Calculated properties

Pb on As's site in Ge2As2Se5 (space group P-3m1) was studied in a hydrogen-like model (on r2SCAN+rVV10's band mass) (remark: a hydrogen-like estimate), where its acceptor charge transition level referenced to the VBM equals 0.00 eV and its depth of the defect's deepest level from the nearer band edge equals 0.00 eV.
Calcium-site potassium in calcium-ferrite-type CaGa₂O₄ (space group Pnma) was studied in r2SCAN, against HSE06's band edges, where its acceptor charge transition level referenced to the VBM equals 1.16 eV and its depth of the defect's deepest level from the nearer band edge equals 1.16 eV.
Within a hydrogen-like model (on r2SCAN+rVV10's band mass), phosphorus-site carbon in zinc-blende indium phosphide (remark: a hydrogen-like estimate) is found to have an acceptor charge transition level referenced to the VBM of 0.04 eV and a depth of the defect's deepest level from the nearer band edge of 0.04 eV.
Within r2SCAN, against HSE06's band edges, zinc-site potassium in zincite (zinc oxide) is found to have an acceptor charge transition level referenced to the VBM of 0.57 eV and a depth of the defect's deepest level from the nearer band edge of 0.57 eV.
Ag on Cd's site in CdBe2Se3 (space group Fdd2) was studied in r2SCAN, against HSE06's band edges, where its acceptor charge transition level referenced to the VBM equals 0.87 eV and its depth of the defect's deepest level from the nearer band edge equals 0.87 eV.
The chlorine interstitial in rhombohedral CdIn₄Sb₄Se (space group R3m) was studied in a hydrogen-like model (on r2SCAN+rVV10's band mass) (remark: a hydrogen-like estimate), where its acceptor charge transition level referenced to the VBM equals 0.03 eV and its depth of the defect's deepest level from the nearer band edge equals 0.03 eV.